With r²SCAN+rVV10, we obtain for Tl3NbSe4 (thallium niobium selenide) (space group #217) a vibrational Helmholtz energy A_vib at 50 K of 15 meV atom⁻¹, a vibrational Helmholtz energy A_vib at 100 K of 4 meV atom⁻¹, a vibrational Helmholtz energy A_vib at 200 K of -33 meV atom⁻¹, a vibrational Helmholtz energy A_vib at 298 K of -82 meV atom⁻¹, a vibrational Helmholtz energy A_vib at 600 K of -276 meV atom⁻¹ and a vibrational Helmholtz energy A_vib at 1000 K of -592 meV atom⁻¹.
With r²SCAN+U+rVV10, we obtain for Mo2O2BrCl5 (space group #4) a calculated minimum direct band gap of 2.34 eV.
Calculations on the Y-Cu-Ga compound Y2CuGa3 (space group #25) with r2SCAN (remark: metallic, and in good metals electrons carry most of the heat) yield a B/G of 1.51, a longitudinal speed of sound of 4.99 km s⁻¹, a speed of sound (transverse waves) of 2.96 km s⁻¹, an average speed of sound of 3.28 km s⁻¹, a ΘD of 361 K and a minimum lattice thermal conductivity of 0.83 W/m-K.
Calculations on I4/mmm NbPd3(001) on Fm-3m KH(100) with r²SCAN+rVV10 with HSE06 band edges (remark: this method failed a lab check: a barrier's change between two metals on one substrate) yield an n-type Schottky barrier height of 0.16 eV and a p-type Schottky barrier height of 4.35 eV.
With r2SCAN, we obtain for C15 ZrMo2 (space group #227) a reflectance (λ = 450 nm) of 63 %, a reflectance (λ = 550 nm) of 65 %, a reflectance (λ = 633 nm) of 64 % and a reflectance (λ = 650 nm) of 64 %.
Calculations on SrAg2GeSe2S2 (space group C2) with r2SCAN yield a conduction-band effective mass of 0.27 m_0.
With r²SCAN+rVV10, we obtain for AuGeTe2 (space group #25) a Re(ε) at 633 nm of -21 and an imaginary part of the dielectric constant at a wavelength of 633 nm of 35.
With HSE06, we obtain for titanium at the hafnium position (Ti_Hf) in ScHfN2 (scandium hafnium nitride) (space group #123) (sublattice concentration 1/8) a substitution energy E_sub of 0.31 eV.